Simulation summary

r2SCAN+rVV10 and r2SCAN predicts that triclinic ZnAl2TeSe3 in P1, no. 1 has a conduction-band Fröhlich electron–phonon coupling constant of 0.490, a binding energy of the electron polaron of 17 meV, an electron polaron effective mass of 0.27 m0 and an average LO phonon energy of 35 meV. r²SCAN predicts that monoclinic PrHo3S6 in P21/m, no. 11 has a conduction-band Fröhlich electron–phonon coupling constant of 1.54, a binding energy of the electron polaron of 59 meV, an electron polaron effective mass of 0.95 m0, a hole–LO-phonon Fröhlich coupling αh of 1.63, a hole polaron binding energy of 62 meV and a polaron-renormalized hole effective mass of 1.0 m0. r²SCAN gives orthorhombic NaCdPO4 in Pnma, no. 62 a conduction-band Fröhlich electron–phonon coupling constant of 2.36, a binding energy of the electron polaron of 134 meV, an electron polaron effective mass of 0.71 m0 and an average LO phonon energy of 55 meV. r2SCAN+rVV10 and r2SCAN gives monoclinic Sb2S3 in C2/m, no. 12 a conduction-band Fröhlich electron–phonon coupling constant of 1.19, a binding energy of the electron polaron of 30 meV, an electron polaron effective mass of 0.36 m0, a hole–LO-phonon Fröhlich coupling αh of 2.44, a hole polaron binding energy of 61 meV and a polaron-renormalized hole effective mass of 2.0 m0. r²SCAN predicts that monoclinic Zn3(BO3)2 has a conduction-band Fröhlich electron–phonon coupling constant of 2.11, a binding energy of the electron polaron of 127 meV, an electron polaron effective mass of 0.66 m0, a hole–LO-phonon Fröhlich coupling αh of 8.44 and an average LO phonon energy of 58 meV. r²SCAN gives chalcopyrite CuBSe2 in I-42d, no. 122 a conduction-band Fröhlich electron–phonon coupling constant of 0.140, a binding energy of the electron polaron of 6.9 meV, an electron polaron effective mass of 0.44 m0, a hole–LO-phonon Fröhlich coupling αh of 0.147, a hole polaron binding energy of 7.1 meV and a polaron-renormalized hole effective mass of 0.46 m0. r²SCAN gives Al2MoO6 in P42/mnm a conduction-band Fröhlich electron–phonon coupling constant of 2.11, a binding energy of the electron polaron of 196 meV, an electron polaron effective mass of 1.7 m0, a hole–LO-phonon Fröhlich coupling αh of 2.48, a hole polaron binding energy of 233 meV and a polaron-renormalized hole effective mass of 2.8 m0. r2SCAN+rVV10 and r2SCAN gives CIPS (CuInP2S6) in Cc a conduction-band Fröhlich electron–phonon coupling constant of 0.782, a binding energy of the electron polaron of 19 meV, an electron polaron effective mass of 0.38 m0 and an average LO phonon energy of 25 meV. r²SCAN gives orthorhombic LaY3V4O16 in C222, no. 21 a conduction-band Fröhlich electron–phonon coupling constant of 2.82, a binding energy of the electron polaron of 185 meV, an electron polaron effective mass of 2.2 m0, a hole–LO-phonon Fröhlich coupling αh of 6.01 and an average LO phonon energy of 63 meV. r²SCAN predicts that hexagonal Ca3Ir(CN)3 in P63/m, no. 176 has a conduction-band Fröhlich electron–phonon coupling constant of 1.65, a binding energy of the electron polaron of 75 meV, an electron polaron effective mass of 0.97 m0, a hole–LO-phonon Fröhlich coupling αh of 2.98, a hole polaron binding energy of 140 meV and a polaron-renormalized hole effective mass of 4.7 m0. r²SCAN predicts that monoclinic LaPN2 in C2/c, no. 15 has a conduction-band Fröhlich electron–phonon coupling constant of 1.53, a binding energy of the electron polaron of 80 meV, an electron polaron effective mass of 0.96 m0, a hole–LO-phonon Fröhlich coupling αh of 2.62, a hole polaron binding energy of 137 meV and a polaron-renormalized hole effective mass of 3.3 m0. r2SCAN+rVV10 and r2SCAN gives orthorhombic BaErAgSe3 in Cmcm, no. 63 a conduction-band Fröhlich electron–phonon coupling constant of 1.78, a binding energy of the electron polaron of 39 meV, an electron polaron effective mass of 0.90 m0, a hole–LO-phonon Fröhlich coupling αh of 1.61, a hole polaron binding energy of 35 meV and a polaron-renormalized hole effective mass of 0.67 m0.